Calculated properties

With HSE, we obtain for the point defect As_O (next to 1 Co) in orthorhombic CoTiSr4O8 [Cmmm, #65] (1-in-16 replacement) a cell parameter a of 5.568 Å, a b of 12.79 Å, a c of 5.566 Å, a mean nearest-neighbor distance d_NN of the dopant site of 1.804 Å and a change in average atomic volume of 9.537 %.
With r²SCAN, we obtain for tetragonal PdIr5La8 [I-4, #82] a calculated E_g of 0.00 eV.
With r2SCAN+rVV10, we obtain for tetragonal In4SbTe3 [I4/mmm, #139] an ε_2^inter(3 eV) of 14 and an ε_2^inter(5 eV) of 6.3.
With r²SCAN, we obtain for hexagonal Ga3RhRu2Pa3 [P-62m, #189] an unscreened Drude ħω_p of 2.28 eV, a lowest unscreened intraband plasma energy over electric-field directions of 1.99 eV, a position of the lowest plasmon resonance of 15.99 eV, an absorptance averaged over the solar spectrum in the opaque limit of 44 %, a visible light transmission (VLT) through a 10 nm film of 19 % and a width of the hyperbolic region of 0.00 eV.
Calculations on monoclinic NaPr2S2O8F3 [C2/c, #15] (at T = 300 K) with r²SCAN yield a frequency ω at which the normalized cumulative κ_L of 100 nm grains reaches 50% of 58 cm-1 and a frequency ω at which the normalized cumulative κ_L of 100 nm grains reaches 90% of 183 cm-1.
Calculations on monoclinic In2Ni4Ca3 [C2/m, #12] with r²SCAN yield a reflectivity at 450 nm of 52 %, a reflectivity at 550 nm of 52 %, a reflectivity at 633 nm of 56 % and a reflectivity at 650 nm of 56 %.
Calculations on the (101) surface of Zr2Ni2InSb [I-42d] (ending in half a plane of Ni over ZrSb) with r²SCAN yield an outward relaxation of surface Ni atoms relative to the slab center of -0.20 Å.
With r²SCAN, we obtain for RbY(SeO3)2 [Pnma] a shortest Se–O bond length of 1.68 Å, a shortest Y–O bond length of 2.23 Å and a shortest Rb–O bond length of 2.93 Å.
Calculations on trigonal Pu2SrCs3Cl9 [P-3m1, #164] with r2SCAN+U yield a magnetisation μ_0M of 0.26 T.
With r2SCAN with HSE06 band edges, we obtain for the point defect W_Zn in zinc selenide a ZPL energy for hole capture by the +1 charge state of 1.25 eV, a lattice relaxation energy for hole capture by the +1 charge state of 0.43 eV, an average phonon energy ⟨ħω⟩ for hole trapping at a defect of charge +1 of 22 meV, a lower limit of the Huang-Rhys parameter for hole capture at q = +1 of 19.7, a classical NMP hole-capture barrier (initial charge state +1) of 0.40 eV and a PL peak position for radiative hole capture by the +1 charge state of 0.82 eV.
Calculations on chalcopyrite SnBeP2 with r2SCAN+rVV10 yield a formation energy from the elements of -0.30 eV atom⁻¹.
With PET-OMAD, anharmonic (SCPH), on a structure that the potential relaxed and DFT didn't, we obtain for cubic RhRb3F6 [Fm-3m, #225] (temperature: 300) a SCPH stabilisation temperature with a machine-learned force field of 1030 K.
With r2SCAN+rVV10, we obtain for monoclinic C7H2Ag2O6 [C2/c, #15] a V_zz(Ag) of 9.39 ×10²¹ V/m², an asymmetry parameter of the electric field gradient at Ag of 0.84, a V_zz(H) of 2.69 ×10²¹ V/m², an asymmetry parameter of the electric field gradient at H of 0.05, an absolute value of eQV_zz/h at the hydrogen nucleus of 0.186 MHz and a frequency of the uppermost H NQR line of 0.142 MHz.
Calculations on Co3ZnAl2 [P4/mmm] with SCAN yield a calculated E_g of 0.00 eV.
Calculations on tetragonal SnPbTe2 [P4/mmm, #123] with r2SCAN+rVV10 yield a shear modulus μ of 29.4 GPa, a Young's modulus of 72.6 GPa, a transverse contraction ratio of 0.23, a ρ of 7.31 g/cm3, a bulk modulus of 45.6 GPa and a universal anisotropy of 2.5.
With r2SCAN+rVV10 shifted to the HSE06 gap, we obtain for triclinic C24H46Cl2P2Pt [P-1, #2] a direct-transition absorption onset at α = 1 × 10⁴ cm⁻¹ of 5.19 eV, a calculated onset–gap separation (E_onset − E_gap) of 0.61 eV, a direct-transition absorption onset at α = 10 × 10⁴ cm⁻¹ of 5.22 eV, a direct-transition absorption coefficient α(589 nm) of 0.00 per μm and a limiting efficiency of a 0.5-micrometre-thick solar cell based on the direct absorption spectrum of 0.0 %.
With r²SCAN, we obtain for Mg4In5 [I4/mmm] a 5s orbital population per In atom (occupied states) of 1.4, a centroid of the occupied In 5s PDOS (E_F = 0) of -5.14 eV, a 5p orbital population per In atom (occupied states) of 2.4 and a centroid of the occupied In 5p PDOS (E_F = 0) of -3.31 eV.
With r2SCAN+rVV10, we obtain for hexagonal ZnAuRh2Ba4 [P-6m2, #187] an atomic volume of 37.2 A^3/atom.
With PET-OMat-S (machine-learned potential), we obtain for monoclinic Bi2Sc6SbS3 [C2/m, #12] an atomic volume of 21.9 A^3/atom.
Calculations on the (100) surface plane of tetragonal perovskite SnTiO3 [P4mm, #99] (terminated by SnO over TiO2, from the bulk band edges) with HSE yield a surface IP of 4.97 eV.
With r²SCAN, we obtain for monoclinic NiNbB [C2/m, #12] an absolute value of eQV_zz/h at the nickel nucleus of 1.38 MHz, a frequency of the uppermost Ni NQR line of 0.788 MHz, a V_zz(B) of 0.31 ×10²¹ V/m², an asymmetry parameter of the electric field gradient at B of 0.26, an absolute value of eQV_zz/h at the boron nucleus of 0.307 MHz and a frequency of the uppermost B NQR line of 0.155 MHz.
Calculations on TiTaSbO6 [Cc] with r2SCAN+U yield a magnetization M of 0.00 μ_B/atom.
Calculations on trigonal Pd2BiSe3 [P-3m1, #164] with r²SCAN yield a calculated E_g of 0.00 eV.
Calculations on cubic AuRhTi6 [Pm-3, #200] with r²SCAN yield a ρ of 7.54 g/cm3.
With r²SCAN, we obtain for trigonal Ra3Si6O12N2 [P-3, #147] a V_zz(Si) of -3.47 ×10²¹ V/m², an asymmetry parameter of the electric field gradient at Si of 0.63, a V_zz(N) of -3.53 ×10²¹ V/m², an asymmetry parameter of the electric field gradient at N of 0.00, an absolute value of eQV_zz/h at the nitrogen nucleus of 1.74 MHz and a frequency of the uppermost N NQR line of 1.31 MHz.
With r2SCAN+U, we obtain for U3O7S [Pm] a maximum local spin magnetic moment μ_spin within a sphere of 0.90 μ_B.
Calculations on holes in In3GaO6 [R-3] with HSE06 + SOC yield a peak thermoelectric power factor per relaxation time at 300 K of 24 ×10¹⁰ W/(m K² s), a peak thermoelectric power factor per relaxation time at 600 K of 26 ×10¹⁰ W/(m K² s) and a peak thermoelectric power factor per relaxation time at 900 K of 26 ×10¹⁰ W/(m K² s).
With r2SCAN+rVV10, we obtain for tetragonal SnHgAs2 [I-42d, #122] an asymmetry parameter of the electric field gradient at Sn of 0.00, a V_zz(As) of -10.4 ×10²¹ V/m², an asymmetry parameter of the electric field gradient at As of 0.71, an absolute value of eQV_zz/h at the arsenic nucleus of 78.1 MHz and a frequency of the uppermost As NQR line of 42.2 MHz.
With r²SCAN, we obtain for monoclinic Sc3Se2S2 [C2/m, #12] a V_zz(Se) of -3.43 ×10²¹ V/m², an asymmetry parameter of the electric field gradient at Se of 0.05, a V_zz(S) of 0.66 ×10²¹ V/m², an asymmetry parameter of the electric field gradient at S of 0.91, an absolute value of eQV_zz/h at the sulfur nucleus of 1.11 MHz and a frequency of the uppermost S NQR line of 0.627 MHz.
With GGA-PBEsol, we obtain for Ti6PtAl2 [P-62m] a minimum optical phonon frequency ω_min at the Γ point (imaginary modes negative) of 108.3 cm-1.
With r2SCAN+rVV10, we obtain for trigonal germanium phosphide [P-3m1, #164] a 4s orbital population per Ge atom (occupied states) of 1.3, a centroid of the occupied Ge 4s PDOS (E_F = 0) of -10.47 eV, a 4p orbital population per Ge atom (occupied states) of 2.5, a 3p orbital population per P atom (occupied states) of 3.5 and a centroid of the occupied P 3p PDOS (E_F = 0) of -4.13 eV.
With r2SCAN+rVV10, we obtain for RhVS4 [Cm] a magnetization M of 0.00 μ_B/atom.